| formula | space group | functional | result |
|---|---|---|---|
| Li3Pd4Be16Al | P-43m | DFT-r2SCAN | conventional cell volume (Z = 1) 230.2 Å³; volume per atom 9.590 Å³ |
| CsB3O5 | P212121 | B3LYP | conventional cell volume 523.1 Å³; number of formula units Z 4; volume per atom 14.53 Å³ |
| rhombohedral Al5N3PAs | R3m, no. 160 | DFT-r2SCAN | conventional cell volume (hexagonal axes, Z = 3) 426.4 Å³; volume per atom 14.21 Å³ |
| orthorhombic Ag2In4BiSbS4 | C222, no. 21 | PBE0 | conventional cell volume 681.7 Å³; number of formula units Z 2; volume per atom 28.40 Å³ |
| monoclinic CsAg3Se2 | C2/m, no. 12 | DFT-r2SCAN | conventional cell volume 634.8 Å³; number of formula units Z 4 |
| orthorhombic bismuth tungsten oxide | Aea2, no. 41 | DFT-r2SCAN | conventional cell volume (36 atoms) 502.2 Å³; volume per atom 13.95 Å³ |
| hexagonal Li4CuAsF3 | P6/mmm, no. 191 | PET-MAD-S 1.6 (machine-learned potential) | conventional cell volume (9 atoms) 114.5 Å³ |
| orthorhombic CsLiB2C14 | Amm2, no. 38 | DFT-r2SCAN | conventional cell volume 434.9 Å³; number of formula units Z 2; volume per atom 12.08 Å³ |
| Al5S6 | C2/m | PET-MAD-S 1.6 (machine-learned potential) | conventional cell volume (22 atoms) 381.7 Å³ |
| orthorhombic V3In | Cmmm, no. 65 | MS-B86bl | conventional cell volume 123.7 Å³; number of formula units Z 2; volume per atom 15.46 Å³ |
| tetragonal Ag16AlB15Se32 | I-4, no. 82 | r2SCANh | conventional cell volume 2476 Å³; number of atoms in the cell 128 |
| shandite-type Rh3Pb2S2 | - | r2SCAN+rVV10 | conventional cell volume (hexagonal axes, Z = 3) 393.8 Å³ |